First-principles data

Compound  Symmetry  Functional  Result
InLaTe  P4/nmm  r2SCAN meta-GGA  cell volume 188.5 Å³; number of formula units Z 2; volume per atom 31.41 Å³
Y3ScO6  Ia-3  r2SCAN meta-GGA  volume of the conventional unit cell (80 atoms) 1132 Å³; volume per atom 14.15 Å³
Zn3BeN2O  P4/mmm  DFT (PBEsol)  volume of the unit cell 70.54 Å³; number of formula units Z 1
PdSn7W8O32  C2  r2SCANh  volume of the conventional unit cell (Z = 2) 1309 Å³; volume per atom 13.64 Å³
NbSiAs  P4/nmm  r2SCAN+rVV10  unit cell volume (6 atoms) 96.54 Å³
CsLi2UCl6  C2/c  r2SCAN+U  unit cell volume (40 atoms) 1282 Å³
Ca2Si5N8  Cc  r2SCAN+rVV10  unit-cell volume 717.0 Å³; number of formula units Z 4; volume per atom 11.95 Å³
IrMo3  Pm-3n  r2SCAN meta-GGA  cell volume V 123.1 Å³; number of formula units Z 2
Ni3O4  Cmmm  r2SCANh  unit-cell volume (Z = 2) 136.6 Å³
CdPb4SSe4  I-4m2  PET-OMAD-S (machine-learned potential)  cell volume V (20 atoms) 708.7 Å³
alpha-GeSe  Pnma  rev-vdW-DF2  volume of the unit cell (Z = 4) 188.8 Å³
LiScIrSb  F-43m  MS2  unit cell volume (Z = 4) 260.8 Å³; volume per atom 16.30 Å³
Ba3SrF8  Pm-3m  PET-MAD-S 1.6+D3(BJ) (machine-learned potential)  cell volume V 224.2 Å³; number of atoms in the cell 12
Fe2(SO4)2(OH)·H2O  P1  r2SCAN+U  unit cell volume (Z = 1) 177.1 Å³
NiCoRuTa  Pmmm  AM05  volume of the unit cell (4 atoms) 50.34 Å³
AlHgN3O6  R3  HSE06 hybrid DFT  volume of the unit cell (hexagonal axes, 33 atoms) 733.2 Å³; volume per atom 22.22 Å³